Computed values

compound & space group & system & theory & remark & result \\
\hline
zincblende GeSi & F$\bar{4}$3m & yttrium dopant on a germanium site & r2SCAN with HSE06 band edges & - & number of unpaired electrons per defect of charge +1 0.00; number of unpaired electrons per defect of charge 0 1; number of unpaired electrons per defect of charge -1 0.00 \\
sulvanite Cu$_3$NbTe$_4$ & P$\bar{4}$3m & vacant niobium site & r2SCAN+rVV10 with HSE06 band edges & - & number of unpaired electrons per defect of charge +1 0.00; number of unpaired electrons per defect of charge 0 1; number of unpaired electrons per defect of charge -1 2; number of unpaired electrons per defect of charge -2 3 \\
SrCa$_3$O$_4$ & Pm$\bar{3}$m & lanthanum dopant on a calcium site & r2SCAN with HSE06 band edges & further charges may be stable & number of unpaired electrons per defect of charge +1 0.00; number of unpaired electrons per defect of charge 0 1 \\
terbium tantalate & No. 15 & W_Ta center & r2SCAN with HSE06 band edges & further charges may be stable & number of unpaired electrons per defect of charge +1 0.00; number of unpaired electrons per defect of charge 0 1; number of unpaired electrons per defect of charge -1 2; number of unpaired electrons per defect of charge -3 0.00 \\
Ca$_4$AsPO & I4mm & carbon dopant on an arsenic site & r2SCAN with HSE06 band edges & - & number of unpaired electrons per defect of charge +1 2; number of unpaired electrons per defect of charge 0 1; number of unpaired electrons per defect of charge -1 0.00 \\
Dy(IO$_3$)$_3$ & P2$_1$/c & fluorine dopant on an oxygen site, Wyckoff 4e, x = 0.37, y = 0.66, z = 0.05 & r2SCAN with HSE06 band edges & - & number of unpaired electrons per defect of charge +1 0.00; number of unpaired electrons per defect of charge 0 1; number of unpaired electrons per defect of charge -1 0.00 \\
Ho2Si4CN6 & P21/c & C vacancy & r2SCAN with HSE06 band edges & further charges may be stable & number of unpaired electrons per defect of charge -3 1; number of unpaired electrons per defect of charge -4 0.00 \\
HfTiO$_4$ & P2/c & niobium dopant on a hafnium site & r2SCAN with HSE06 band edges & further charges may be stable & number of unpaired electrons per defect of charge +1 0.00; number of unpaired electrons per defect of charge 0 1 \\
Ge(SeO$_3$)$_2$ & Pa$\bar{3}$ & manganese dopant on a germanium site & r2SCAN with HSE06 band edges & further charges may be stable & number of unpaired electrons per defect of charge 0 3; number of unpaired electrons per defect of charge -1 4; number of unpaired electrons per defect of charge -2 5 \\
SrSiO3 & P-1 & Si vacancy, site 2i at 0.38 0.66 0.71 & r2SCAN with HSE06 band edges & further charges may be stable & number of unpaired electrons per defect of charge +2 2; number of unpaired electrons per defect of charge +1 1; number of unpaired electrons per defect of charge 0 2; number of unpaired electrons per defect of charge -1 1; number of unpaired electrons per defect of charge -2 0.00; number of unpaired electrons per defect of charge -4 0.00 \\
wurtzite InSb & P63mc & Sb on In's site & r2SCAN+rVV10 with HSE06 band edges & - & number of unpaired electrons per defect of charge +2 0.00; number of unpaired electrons per defect of charge +1 1; number of unpaired electrons per defect of charge 0 0.00 \\
HfS2 & Fd-3m & Fe on Hf's site & r2SCAN with HSE06 band edges & further charges may be stable & number of unpaired electrons per defect of charge +3 3; number of unpaired electrons per defect of charge +1 3; number of unpaired electrons per defect of charge -1 5; number of unpaired electrons per defect of charge -2 4 \\